Simulation summary

TaSBr (F-43m) by r2SCAN → magnetisation 0.086 T
MnV2O4 (No. 227) by r2SCAN (remark: the magnetic order is undecided) → magnetisation 0.46 T [measured: saturation moment per atom = 0.3 μB (spinel, 4.2 K)]
Li2MgRhO4 (No. 10) by r2SCAN → magnetisation 0.16 T, spin polarisation at Fermi level -99 %
Cs4NaCe3Se8 (R-3m) by r2SCAN+rVV10 → magnetisation 0.022 T, spin polarisation at Fermi level 100 %
Na2Mn2PaSe6 (C2/m) by r2SCAN+rVV10 → magnetisation 0.39 T, spin polarisation at Fermi level 100 %
CuZnRhO4 (No. 74) by r2SCAN → magnetisation 0.31 T, spin polarisation at Fermi level -100 %
Na2NpO2Cl4 (No. 12) by r2SCAN → magnetisation 0.056 T
Cs3Ce3ThTe8 (No. 166) by r2SCAN+rVV10 → magnetisation 0.053 T
Sc6IrGe2 (No. 189) by r2SCAN → magnetisation 0.10 T, spin polarisation at Fermi level 73 %
Cs3Ba2US6 (C2/m) by r2SCAN+rVV10 → magnetisation 0.029 T
C14H10Au2CuN6 (No. 14) by r2SCAN+rVV10 → magnetisation 0.029 T
CoNi14Pt (No. 38) by r2SCAN → magnetisation 0.83 T, spin polarisation at Fermi level -75 %